Simulation summary

r2SCAN with the coupling to phonons gives Cu5AgBe3Al (P4mm) (spin-orbit: if heavy) a Sommerfeld coefficient γ (r2SCAN, SOC-corrected where applicable) of 6.41 mJ/(mol K²).